DFT results

Within r2SCAN shifted to the HSE06 gap + spin-orbit coupling, PbTeF6 (P21/c) is found to have an index of refraction at 589 nm for light polarized 32° from the c-axis of 1.72, a refractive index at 589 nm for light polarized along b of 1.78 and a RI at 589 nm (vibration direction 43° from a) of 1.80.
Within r2SCAN+rVV10 shifted to the HSE06 gap, K2ReI6 (P2_1/c) is found to have a refractive index at 589 nm for light polarized along b of 2.51, a RI at 589 nm (vibration direction 17° from a) of 2.51 and an index of refraction at 589 nm for light polarized 17° from the c-axis of 2.54.
Within r2SCAN shifted to the HSE06 gap, NaIO3 (P63) is found to have an ordinary index n_o at 589 nm (E ⊥ c) of 1.87 and a refractive index at 589 nm for light polarized along c of 1.66. Experimentally, NaIO3 (orthorhombic, Pnma) has a refractive index of 1.74 (at 589 nm, greatest principal value) and a refractive index of 1.63 (at 589 nm, middle principal value).
Tl3SmSb2Se6 (C2/m) was studied in r2SCAN+rVV10 shifted to the HSE06 gap, where its RI at 589 nm (vibration direction 44° from a) equals 4.95, its refractive index at 589 nm for light polarized along b equals 5.04 and its index of refraction at 589 nm for light polarized 26° from the c-axis equals 5.08.
Within r2SCAN shifted to the HSE06 gap, La2O3 (R-3) is found to have an ordinary index n_o at 589 nm (E ⊥ c) of 2.00 and a refractive index at 589 nm for light polarized along c of 1.94. In experiments on La2O3 (P-3m1), the refractive index is 1.89 (at 2000 nm) and the refractive index is 2.03 (at 589 nm).
Ti2TaO6 (C2/m) was studied in r2SCAN+U shifted to the HSE06 gap, where its refractive index at 589 nm for light polarized along b equals 1.72, its index of refraction at 589 nm for light polarized 12° from the c-axis equals 2.48 and its RI at 589 nm (vibration direction 11° from a) equals 2.57.
Within r2SCAN+U shifted to the HSE06 gap, Cs2SrCo3F12 (C2/m) is found to have an index of refraction at 45° to the b-axis for a wavelength of 589 nm of 1.50, an index of refraction at 46° to the b-axis for a wavelength of 589 nm of 1.60 and a RI at 589 nm (vibration direction 7° from a) of 1.63.
K4Sm3TbTe8 (R-3m) was studied in r2SCAN+rVV10 shifted to the HSE06 gap, where its ordinary index n_o at 589 nm (E ⊥ c) equals 2.97 and its refractive index at 589 nm for light polarized along c equals 2.62.
CaSnSeS (Pmm2) was studied in r2SCAN+rVV10 shifted to the HSE06 gap, where its a-axis refractive index at 589 nm equals 3.49, its refractive index at 589 nm for light polarized along b equals 4.13 and its refractive index at 589 nm for light polarized along c equals 3.34.
ordered Ba0.5Sr2.5As2 (C2/m) was studied in r2SCAN+rVV10 shifted to the HSE06 gap, where its a-axis refractive index at 589 nm equals 3.06, its refractive index at 589 nm for light polarized along c equals 3.10 and its refractive index at 589 nm for light polarized along b equals 3.59.
Ca4GeI4 (C2/m) was studied in r2SCAN+rVV10 shifted to the HSE06 gap, where its index of refraction at 589 nm for light polarized 3° from the c-axis equals 2.87, its refractive index at 589 nm for light polarized along b equals 2.94 and its refractive index at 589 nm nearly parallel to a* equals 2.94.
Within r2SCAN+rVV10 shifted to the HSE06 gap, FrPrSe4 (P4/nbm) is found to have an ordinary index n_o at 589 nm (E ⊥ c) of 2.97 and a refractive index at 589 nm for light polarized along c of 2.42.
SrZn2Br6 (C2/c) was studied in r2SCAN+rVV10 shifted to the HSE06 gap, where its refractive index at 589 nm nearly parallel to a* equals 1.84, its refractive index at 589 nm for light polarized along b equals 1.85 and its index of refraction at 589 nm for light polarized 7° from the c-axis equals 1.87.
Within r2SCAN shifted to the HSE06 gap, SrCu2SiSe4 (I222) is found to have an a-axis refractive index at 589 nm of 2.89, a refractive index at 589 nm for light polarized along b of 2.78 and a refractive index at 589 nm for light polarized along c of 2.69.
Within r2SCAN shifted to the HSE06 gap + spin-orbit coupling, Ca3Bi2 (P-3m1) is found to have an ordinary index n_o at 589 nm (E ⊥ c) of 3.56 and a refractive index at 589 nm for light polarized along c of 4.53.
Within r2SCAN+rVV10 shifted to the HSE06 gap, Fr2NbBr4Cl2 (I4/mmm) is found to have an ordinary index n_o at 589 nm (E ⊥ c) of 1.98 and a refractive index at 589 nm for light polarized along c of 1.95.